Computed values

Task: estimate the r2SCAN result for Cu6TiGeSe8 in F-43m.
Answer: 450 nm reflectance 42 %, 550 nm reflectance 35 %, 633 nm reflectance 28 % and 650 nm reflectance 27 %

Task: estimate the r2SCAN result for hexagonal Pd₅AuIn₃ in P6₃/mcm.
Answer: 450 nm reflectance 47 %, 550 nm reflectance 52 %, 633 nm reflectance 62 % and 650 nm reflectance 63 %

Q: What does r2SCAN give for InHfS2 in R-3m?
A: The 450 nm reflectance is 36 %, the 550 nm reflectance is 26 %, the 633 nm reflectance is 50 % and the 650 nm reflectance is 53 %.

Q: What does r2SCAN+rVV10 give for monoclinic CaY₅Sb₆ in C2/m?
A: The 450 nm reflectance is 34 %, the 550 nm reflectance is 32 %, the 633 nm reflectance is 34 % and the 650 nm reflectance is 34 %.

Q: What does r2SCAN give for rhombohedral UPuN₂ in R-3m?
A: The 450 nm reflectance is 36 %, the 550 nm reflectance is 44 %, the 633 nm reflectance is 41 % and the 650 nm reflectance is 41 %.

Q: What does r2SCAN give for tetragonal BaAg₈As₄ in I4/m?
A: The 450 nm reflectance is 43 %, the 550 nm reflectance is 43 %, the 633 nm reflectance is 40 % and the 650 nm reflectance is 40 %.

Task: estimate the r2SCAN result for orthorhombic LiPd₂AgH₂ in Cmmm.
Answer: 450 nm reflectance 45 %, 550 nm reflectance 45 %, 633 nm reflectance 41 % and 650 nm reflectance 40 %

Q: What does r2SCAN give for triclinic Zn₂Ga₅Al₂ in P-1?
A: The 450 nm reflectance is 85 %, the 550 nm reflectance is 85 %, the 633 nm reflectance is 83 % and the 650 nm reflectance is 83 %.

Q: What does r2SCAN give for tetragonal BaAg₃In₄ in P4/mmm?
A: The 450 nm reflectance is 67 %, the 550 nm reflectance is 66 %, the 633 nm reflectance is 73 % and the 650 nm reflectance is 76 %.

Q: What does r2SCAN give for tetragonal Ti₃CoPt₂ in P4/mmm?
A: The 450 nm reflectance is 47 %, the 550 nm reflectance is 51 %, the 633 nm reflectance is 57 % and the 650 nm reflectance is 58 %.

Q: What does r2SCAN give for tetragonal BaIr₂GeP in I4mm?
A: The 450 nm reflectance is 35 %, the 550 nm reflectance is 49 %, the 633 nm reflectance is 48 % and the 650 nm reflectance is 47 %.

Q: What does r2SCAN give for orthorhombic Ag₈GaAl₄ in Amm2?
A: The 450 nm reflectance is 67 %, the 550 nm reflectance is 65 %, the 633 nm reflectance is 68 % and the 650 nm reflectance is 67 %.

Q: What does r2SCAN give for BaMg5Ga3 in Cmcm?
A: The 450 nm reflectance is 64 %, the 550 nm reflectance is 60 %, the 633 nm reflectance is 62 % and the 650 nm reflectance is 62 %.

Q: What does r2SCAN give for orthorhombic LaIrPtGa₅ in Imm2?
A: The 450 nm reflectance is 51 %, the 550 nm reflectance is 55 %, the 633 nm reflectance is 57 % and the 650 nm reflectance is 57 %.

Task: estimate the r2SCAN result for Y2IrCu2 in C2/m.
Answer: 450 nm reflectance 53 %, 550 nm reflectance 52 %, 633 nm reflectance 56 % and 650 nm reflectance 56 %

Task: estimate the r2SCAN result for cubic MgCoNiGa in F-43m.
Answer: 450 nm reflectance 45 %, 550 nm reflectance 53 %, 633 nm reflectance 61 % and 650 nm reflectance 62 %

Q: What does r2SCAN give for tetragonal Mg₄HfIn₅ in P4/mmm?
A: The 450 nm reflectance is 71 %, the 550 nm reflectance is 72 %, the 633 nm reflectance is 73 % and the 650 nm reflectance is 74 %.

Q: What does r2SCAN give for cubic Mn₂VAl in Fm-3m?
A: The 450 nm reflectance is 52 %, the 550 nm reflectance is 47 %, the 633 nm reflectance is 45 % and the 650 nm reflectance is 46 %.

Q: What does r2SCAN give for orthorhombic Y₃Al in Immm?
A: The 450 nm reflectance is 55 %, the 550 nm reflectance is 54 %, the 633 nm reflectance is 52 % and the 650 nm reflectance is 52 %.

Q: What does r2SCAN give for orthorhombic Sr₃Zn₉Al₂ in Immm?
A: The 450 nm reflectance is 66 %, the 550 nm reflectance is 65 %, the 633 nm reflectance is 67 % and the 650 nm reflectance is 67 %.

Task: estimate the r2SCAN result for tetragonal La₂MgZn₄In₃ in P-4m2.
Answer: 450 nm reflectance 55 %, 550 nm reflectance 55 %, 633 nm reflectance 56 % and 650 nm reflectance 56 %

Q: What does r2SCAN give for orthorhombic Nb₂Pd₈As in Immm?
A: The 450 nm reflectance is 55 %, the 550 nm reflectance is 58 %, the 633 nm reflectance is 58 % and the 650 nm reflectance is 57 %.

Q: What does r2SCAN give for TiMnFeGa in F-43m?
A: The 450 nm reflectance is 46 %, the 550 nm reflectance is 45 %, the 633 nm reflectance is 53 % and the 650 nm reflectance is 52 %.

Task: estimate the r2SCAN result for tetragonal NdAg₂Ge₂ in I4/mmm.
Answer: 450 nm reflectance 46 %, 550 nm reflectance 46 %, 633 nm reflectance 47 % and 650 nm reflectance 48 %